LAK gives Li5Mg2P3 in P-3m1 a volume of 16.0 Å³/atom.

r2SCAN+rVV10 predicts that cubic NaO₆PbRuTi in F4̄3m, cubic has a volume of 11.6 Å³/atom.

r2SCAN predicts that trigonal AlHSiSr in P3m1, trigonal has a hole mass in the heaviest direction of 0.72 mₑ, a holes' distance to the next band at their edge of 0.19 eV, an electrons' least distance to the next band, among the states near their edge of 1.40 eV, a holes' least distance to the next band, among the states near their edge of 0.13 eV and a mean mass of the heavier carrier of 0.69 mₑ.

PBEsol+U predicts that tetragonal LaLiO₇V₂ in I4̄m2, tetragonal has a hole mass (harmonic mean over directions) of 1.338 m_e.

r2SCAN predicts that LiCu2Au in P4/nmm has a net moment of 0.00 μB/atom.

r2SCAN predicts that orthorhombic CaH₂Pd₂ in Imm2, orthorhombic has an energy of formation of -0.50 eV/atom.

r2SCAN fit to orders gives KFeSe2 in P21/c (transition: Néel) a Curie-Weiss temperature by the fit to orders of -1997 K, a magnon bandwidth by the fit to orders of 258 meV and a magnon speed by the fit to orders of 100.3 km/s.

PBEsol gives trigonal AlGaInP₃ in P3m1, trigonal (+2% biaxial strain in the (0001) plane) (remark: doubtful) a static permittivity of 13.0.

PBEsol predicts that TaTi4N5 in P-6m2 has an energy of formation of -1.56 eV/atom.

GFN1-xTB (tight binding) predicts that L12 trinickel silicide (at 3 GPa) has a volume of 12.1 Å³/atom.

r2SCAN predicts that monoclinic Mn₂N₄PV in P2₁, monoclinic has a density of 4.67 g/cm³, an energy above competing phases of 136 meV/atom and a cohesive energy of 4.92 eV/atom.

r2SCAN predicts that cubic MnPtRhZn in F4̄3m, cubic has a largest atomic moment of 3.93 μB, a magnetisation of 0.00 T, a size of the spin polarisation at Fermi level of 0.0 % and a lead of parallel spins over the best other order of -7.2 meV per magnetic atom.

Experiment gives AlF3 (R-3c) a band gap of 11.0 eV (approximate value). r2SCAN+rVV10 predicts that alpha-AlF3 in R-3c has a computed least direct gap of 9.19 eV.

r2SCAN gives Hg2GeSe2S2 in P21 a net moment of 0.00 μB/atom.

PBEsol predicts that hexagonal GePd₂Sb in P6̄m2, hexagonal has a volume of 18.4 Å³/atom.

r2SCAN gives rhombohedral As₃Be₃Y in R3̄, rhombohedral a density of 4.51 g/cm³, an energy above competing phases of -18 meV/atom and a cohesive energy of 4.10 eV/atom.